MgZrO₃ (space group R3c, rhombohedral) | PBE0 | volume of the unit cell (hexagonal axes, 30 atoms) 343.5 Å³
InGaSb₂ (space group P3m1, trigonal) | PBE | volume of the unit cell 133.0 Å³ | number of formula units Z 1
Mg₇Mn₄AlH₂₄ (space group P4̄2m, tetragonal) | r²SCAN | volume of the unit cell 267.1 Å³ | number of formula units Z 1
Pt₂InSb (space group P6̄m2, hexagonal) | r²SCAN | volume of the unit cell (Z = 1) 81.56 Å³